First-principles data

Compound	Space group	Theory	Electron effective mass [m_0]
ordered ZrS₁.₅Se₀.₅	No. 12	LDA	0.49